First-principles data

At the r2SCAN+rVV10 level, CsCl-type YAg (100) covered by tetragonal tantalum arsenide (001) shows a contact potential of 0.91 eV.